DFT results

FePd6Ag in P4/mmm | EAM (force field) | unit-cell volume 116.8 Å³ | number of atoms in the cell 8 | volume per atom 14.60 Å³